InAs0.3125P0.6875/Si0.125Ge0.75Sn0.125 on In0.8125Ga0.1875P(110) | HSE06 + spin-orbit coupling (remark: this method failed a lab check: barrier for electrons) | conduction band offset (second layer relative to the first layer): 0.0542 eV
C4H7KO6 in Cc | r2SCAN+rVV10 and r2SCAN (remark: signs depend on the cell's orientation) | piezoelectric stress constant (e11): -0.20 C/m² | piezoelectric stress constant (e12): -0.14 C/m² | piezoelectric stress constant (e13): -0.34 C/m² | piezoelectric stress constant (e15): 0.19 C/m² | piezoelectric stress constant (e24): 0.10 C/m² | piezoelectric stress constant (e26): 0.04 C/m²
monoclinic BiSrBS4 in C2/m, no. 12, holes | r2SCAN + spin-orbit coupling | S at carrier concentration 1e+18 cm⁻³ and T = 900 K: 654 uV/K | S at carrier concentration 1e+19 cm⁻³ and T = 900 K: 457 uV/K | S at carrier concentration 1e+20 cm⁻³ and T = 900 K: 263 uV/K | S at carrier concentration 1e+21 cm⁻³ and T = 900 K: 98 uV/K
tetragonal ordered Mg0.5Zn0.25Cd0.25Te in I-4, no. 82 | MACE-MPA-0 (machine-learned potential) | lowest optical-branch frequency at the BZ center (negative for an imaginary mode): 44.17 cm⁻¹
monoclinic HfNa2Te2S in C2/m, no. 12 | r2SCAN+rVV10 | S 3p-band center vs. VBM (occupied states): -3.32 eV
Co2Al in Pnma | r²SCAN | net magnetization: 1.0 μB/atom
orthorhombic Ta2Ba2TeO10 in Pbca, no. 61, at 300 K | r²SCAN | frequency at 50% cumulative lattice thermal conductivity: 43 cm⁻¹ | frequency at 90% cumulative lattice thermal conductivity: 136 cm⁻¹
monoclinic RhCuF5 in C2/c, no. 15 | r2SCAN+rVV10 | elastic stiffness C46: 1.4 GPa
rhombohedral ZnSiF6·6H2O in R-3, no. 148 | r2SCAN+rVV10 | DOS effective mass md* of the conduction band: 0.53 m₀ | CB effective density of states at 300 K: 9.8e+18 cm⁻³ | spacing of the two lowest CBs: 3.74 eV | mh: 9.8 m₀ | density of states effective mass of holes: 19 m₀ | effective valence band density of states (300 K): 2e+21 cm⁻³
tetragonal ZnAu2Y2 in P4/mbm, no. 127 | r²SCAN | minimum Au–Au interatomic distance: 2.87 Å | distance between the nearest yttrium and gold atoms: 2.87 Å | distance between the nearest gold and zinc atoms: 3.01 Å
trigonal PtSn2Zr2S10 in P-3m1, no. 164, at 1 GPa | RS-DDH | calculated minimum direct energy gap: 1.855 eV
orthorhombic PtRb2CsO4 in Immm, no. 71 | r²SCAN | E_f: -1.2 eV atom⁻¹
tetragonal VBa2S4 in I4/mmm, no. 139, (100) slab, 11.5 Å film | HSE (remark: doubtful: the cells may be in different spin or electronic states, so their differences needn't come from the stated change) | DOS within ~0.2 eV of EF: 0.094 states/eV per atom | spin polarization near the Fermi level: 99.99 % | maximum spin magnetic moment on a single atom: 1.575 Bohr magnetons
rhombohedral Ti4ScS8 in R-3m, no. 166 | r²SCAN | avg. Bader vol. (Sc): 10.1 Å3 | avg. Bader vol. (Ti): 9.1 Å3 | avg. Bader vol. (S): 25.0 Å3
tetragonal InRu5V4 in P4/mmm, no. 123 | r²SCAN | V 3d contribution to N(EF) in states per eV per V atom: 1.31 | Ru 4d contribution to N(EF) in states per eV per Ru atom: 0.55 | In 5s contribution to N(EF) in states per eV per In atom: 0.016 | In 5p contribution to N(EF) in states per eV per In atom: 0.15
tetragonal ZnMg2N2 in I4/mmm, no. 139, holes | r2SCAN + spin-orbit coupling (remark: The undoped crystal's own electrons and holes change the coefficient by 10 μV/K or more up to 10¹⁸ per cm³ at 600 K and up to 10¹⁹ at 900 K, and the second set's often at heavier doping and lower temperature too. Those values, of which some even have their sign reversed, hang on the gap, and on giving electrons and holes the same relaxation time. r2SCAN usually makes a gap too narrow. HSE06 gives these bands a gap of 1.33 eV) | S at carrier concentration 1e+18 cm⁻³ and T = 600 K: 632 uV/K | S at carrier concentration 1e+19 cm⁻³ and T = 600 K: 565 uV/K | S at carrier concentration 1e+20 cm⁻³ and T = 600 K: 369 uV/K | S at carrier concentration 1e+21 cm⁻³ and T = 600 K: 178 uV/K